{"compound": "tetragonal Ca2In3As3", "space_group": "P4mm", "method": "GGA-PBEsol", "unit-cell volume (8 atoms) [Å³]": 185.3}
{"compound": "SeS3", "space_group": "P1", "method": "MACE-MPA-0+D3(BJ) (machine-learned potential)", "unit cell volume (4 atoms) [Å³]": 111.5}
{"compound": "BaYCu2O5", "space_group": "P4/mmm", "method": "r²SCAN", "unit-cell volume [Å³]": 111.3, "number of formula units Z": 1}
{"compound": "orthorhombic diniobium pentoxide (Nb2O5)", "space_group": "Pmmn", "method": "GGA-PBEsol", "unit-cell volume (14 atoms) [Å³]": 194.1}
{"compound": "monoclinic Li2PdO3", "space_group": "C2/m", "method": "r²SCAN", "unit cell volume (Z = 4) [Å³]": 215.8, "volume per atom [Å³]": 8.990}
{"compound": "triclinic V2MoO7", "space_group": "P-1", "method": "HSE06+D3", "unit-cell volume [Å³]": 277.6, "number of atoms in the cell": 20}
{"compound": "HfBiZn", "space_group": "P4/mmm", "method": "GGA-PBEsol", "cell volume (Z = 2) [Å³]": 131.7}
{"compound": "rhombohedral C13P2", "space_group": "R-3m", "method": "r²SCAN", "cell volume V (hexagonal axes, Z = 3) [Å³]": 321.1}
{"compound": "cubic YRuAl3", "space_group": "Pm-3m", "method": "r²SCAN", "unit-cell volume [Å³]": 263.4, "number of formula units Z": 3}
{"compound": "L12 Pt3Mn", "space_group": "Pm-3m", "method": "MS2", "conventional cell volume (4 atoms) [Å³]": 58.34, "volume per atom [Å³]": 14.59}
{"compound": "monoclinic Si7C6Ge", "space_group": "Cm", "method": "r²SCAN", "unit cell volume (28 atoms) [Å³]": 338.6}
{"compound": "cubic Ni8Zn5Sn3", "space_group": "Pm-3m", "method": "r²SCAN", "unit-cell volume [Å³]": 207.5, "number of atoms in the cell": 16}
{"compound": "monoclinic Sr3CaI2Br6", "space_group": "C2/m", "method": "r²SCAN+rVV10", "volume of the conventional unit cell [Å³]": 923.0, "number of formula units Z": 2}
{"compound": "tetragonal W2ZnAl", "space_group": "P4/mmm", "method": "GGA-PBEsol", "volume of the conventional unit cell [Å³]": 59.54, "number of atoms in the cell": 4, "volume per atom [Å³]": 14.88}
{"compound": "hexagonal Pt5Cu", "space_group": "P-62m", "method": "GGA-PBEsol", "volume of the unit cell [Å³]": 87.48, "number of atoms in the cell": 6}
{"compound": "tetragonal SrCaScVO6", "space_group": "I-4", "method": "PW91", "cell volume (Z = 2) [Å³]": 241.7}